{"formula": "Lu2BiPO6", "sg": "R3m", "xc": "PBEsol", "formation enthalpy [eV per atom]": -2.47}
{"formula": "C4H13GaN2", "sg": "P-1, #2", "xc": "r2SCAN+rVV10", "N 2p orbital occupancy per atom": 3.5, "VBM-referenced center of mass of the occupied N 2p partial DOS [eV]": -4.07, "H 1s orbital occupancy per atom": 0.7, "VBM-referenced center of mass of the occupied H 1s partial DOS [eV]": -5.51, "Ga 4s orbital occupancy per atom": 0.8, "VBM-referenced center of mass of the occupied Ga 4s partial DOS [eV]": -5.96}
{"formula": "CsTl", "sg": "Fddd, #70", "case": "(0 1 0) facet, CsTl termination above Cs4Tl4, from the bulk band edges", "xc": "r2SCAN", "surface electron affinity (EA) [eV]": 1.63}
{"formula": "I4/mmm MoSi2(101) on C2/c Ba2ZnO3(001)", "xc": "r2SCAN+rVV10", "minimum atom–atom distance between film and substrate [angstrom]": 1.68, "interface dipole barrier [eV]": 2.80}
{"formula": "vacancy-ordered double perovskite Cs2TeBr6", "sg": "Fm-3m", "xc": "r2SCAN-L", "formation enthalpy [eV per atom]": -1.19}
{"formula": "NdGaGe2O7", "sg": "P21/c, #14", "xc": "r2SCAN", "bulk elastic modulus [GPa]": 146}
{"formula": "Y12Co6Bi", "sg": "Im-3, #204", "xc": "r2SCAN", "C11 [GPa]": 96.1, "C12 [GPa]": 34.7, "C44 [GPa]": 31.9}
{"formula": "Y3IrO6", "sg": "R-3", "case": "interstitial O, in the growth that favours it most", "xc": "r2SCAN with HSE06 band edges", "remark": "further charges may be stable", "formation energy with the Fermi level at midgap [eV]": -0.25}
{"formula": "zircon DyVO4", "xc": "PBE+D3", "formation enthalpy [eV per atom]": -3.06}
{"formula": "TiSn3O5", "sg": "R3, #146", "xc": "r2SCAN+rVV10", "crystal density [g/cc]": 5.50, "energy above the convex hull of competing phases [meV per atom]": 166, "cohesive energy (E_coh) [eV per atom]": 5.22}
{"formula": "Im-3m V(110) on Ia-3 Lu2O3(110)", "xc": "r2SCAN+rVV10 with HSE06 band edges", "remark": "this method failed a lab check: a barrier's change between two metals on one substrate", "n-type barrier height [eV]": 1.14, "p-type barrier height [eV]": 4.58}
{"formula": "ilmenite-type ZnGeO3", "sg": "R-3", "xc": "r2SCAN+rVV10", "formation enthalpy [eV per atom]": -1.82}
{"formula": "K2UI2Cl4", "sg": "C2/m, #12", "xc": "r2SCAN+U", "E_above_hull [meV per atom]": 9, "crystal density [g/cc]": 3.51}
{"formula": "MgTiOsIr", "sg": "F-43m", "case": "(331) surface", "xc": "r2SCAN", "surface energy γ [J/m2]": 2.52}
{"formula": "Ca3Al2O6", "sg": "I4/mmm, #139", "case": "CB electrons", "xc": "r2SCAN + SOC", "thermopower S with 1e+18 carriers/cm³ at 600 K [μV/K]": -630, "thermopower S with 1e+19 carriers/cm³ at 600 K [μV/K]": -434, "thermopower S with 1e+20 carriers/cm³ at 600 K [μV/K]": -247, "thermopower S with 1e+21 carriers/cm³ at 600 K [μV/K]": -85}
{"formula": "CaRhIrSn2", "sg": "P4/nmm, #129", "xc": "r2SCAN", "width of the energy range where the principal components of Re ε differ in sign [eV]": 0.00, "avg. Im ε_inter for λ from 800 to 2500 nm": 44}
{"formula": "La2GaSi", "sg": "P21/m, #11", "xc": "r2SCAN", "Ga 4p orbital occupancy per atom": 2.2, "gallium 4p band centre (filled states only, Fermi level at zero) [eV]": -1.90, "Si 3p orbital occupancy per atom": 2.9, "silicon 3p band centre (filled states only, Fermi level at zero) [eV]": -2.15}
{"formula": "TiNbRu4Al2", "sg": "Pmm2, #25", "xc": "GAM", "mean density of states in a window of roughly ±0.2 eV centred on EF [states/eV per atom]": 0.717}
{"formula": "TiMoGe4", "sg": "C2/m, #12", "xc": "PBEsol", "formation enthalpy [eV per atom]": -0.33}
{"formula": "FrInPb", "sg": "P4/nmm, #129", "xc": "r2SCAN", "L* (CIELAB colour)": 74, "a* coordinate in CIELAB color space": -1, "CIELAB b*": 0.00, "C* value in CIELAB color space": 1}
{"formula": "Mo4N3", "sg": "Cmmm", "xc": "PET-OMAD-S (machine-learned potential)", "min. optical phonon freq. at Γ (imag. as negative) [cm-1]": 191.0}
{"formula": "film of hexagonal CuAlO2 (10-10) on SrTiO3 (100)", "xc": "r2SCAN+rVV10", "separation work [J/m2]": 0.909, "minimum atom–atom distance between film and substrate [angstrom]": 1.95, "interface dipole barrier [eV]": 0.670}
{"formula": "SrPtSb", "sg": "P-6m2, #187", "case": "Sr(3d) photoemission peak, reference: strontium, in space group 225", "xc": "r2SCAN", "binding energy below the Fermi energy [eV]": 133.10, "core-level binding energy shift [eV]": -1.10, "initial-state contribution to the core-level shift [eV]": -1.56, "final-state contribution to the CLS [eV]": 0.46}
{"formula": "RbYPuBr6", "sg": "P-31c, #163", "xc": "r2SCAN+U", "shortest Y–Br bond length [angstrom]": 2.81, "shortest Pu–Br bond length [angstrom]": 3.02, "shortest Rb–Br bond length [angstrom]": 3.45}
{"formula": "a-HfO2-Al2O3-MgO (molar ratio 64.8:13.6:21.6)", "xc": "r2SCAN+rVV10", "remark": "a learned potential made the glass", "volumetric mass density [g/cc]": 7.27}
{"formula": "LaScGe", "sg": "P4/nmm, #129", "xc": "r2SCAN", "EFG Vzz (La) [×10²¹ V/m²]": 2.24, "lanthanum electric field gradient (EFG) asymmetry parameter": 0.00, "La quadrupolar coupling constant CQ (absolute value) [MHz]": 11.2, "maximum lanthanum nuclear quadrupole resonance (NQR) frequency [MHz]": 2.39, "EFG Vzz (Sc) [×10²¹ V/m²]": -0.38, "scandium electric field gradient (EFG) asymmetry parameter": 0.00}
{"formula": "Ag2HgHfSTe3", "sg": "Cm, #8", "xc": "PBEsol", "bulk elastic modulus [GPa]": 32}
{"formula": "C8H16N6NiO4", "sg": "P21/c, #14", "xc": "r2SCAN+rVV10", "effective electron mass at 2° to the c direction [m_0]": 37}
{"formula": "LaNi3GaB", "sg": "P6/mmm, #191", "xc": "r2SCAN", "L* (CIELAB colour)": 75, "a* coordinate in CIELAB color space": -3, "CIELAB b*": 0.00, "C* value in CIELAB color space": 3}
{"formula": "TiW", "sg": "Pbcm, #57", "xc": "r2SCAN", "Fermi-level density of states g(EF) in the presence of SOC [per eV per atom]": 1.21, "SOC-corrected cohesive energy [eV per atom]": 6.10}
{"formula": "LaAuIn2", "sg": "I4/mmm, #139", "xc": "r2SCAN", "La 5d orbital occupancy per atom": 2.4, "lanthanum 5d band centre (filled states only, Fermi level at zero) [eV]": -2.47, "La 4f orbital occupancy per atom": 0.2, "lanthanum 4f band centre (filled states only, Fermi level at zero) [eV]": -1.99, "Au 5d orbital occupancy per atom": 9.6, "gold 5d band centre (filled states only, Fermi level at zero) [eV]": -4.68}
{"formula": "In6GeBr8", "sg": "R-3, #148", "xc": "r2SCAN+rVV10", "E_above_hull [meV per atom]": 101, "cohesive energy (E_coh) [eV per atom]": 2.79, "crystal density [g/cc]": 4.62}